Calculated properties

DFT (PBEsol) predicts that Au₆RhLi₄Ge₆ in Im3̄m, cubic has a cell volume V of 560.0 Å³ and a number of atoms in the cell of 34.
MS-B86bl gives D022 Al₃Nb a cell volume V (8 atoms) of 127.6 Å³.
DFT (PBEsol) predicts that In₈N₃As₄Sb in P3m1, trigonal has a cell volume V (16 atoms) of 379.1 Å³.
DFT (PBEsol) gives double perovskite Ba2ScNbO6 in Fm-3m a cell volume V of 551.2 Å³, a number of formula units Z of 4 and a volume per atom of 13.78 Å³.